First-principles data

SnBa<sub>4</sub>S<sub>5</sub> (space group I4) by r²SCAN+rVV10 → d<sub>NN</sub>(Sn–S) 2.54 Å, d<sub>NN</sub>(Ba–S) 3.14 Å
Pd<sub>6</sub>YSi<sub>4</sub> (space group P-6m2) by r2SCAN → d<sub>NN</sub>(Pd–Si) 2.40 Å, d<sub>NN</sub>(Y–Si) 3.06 Å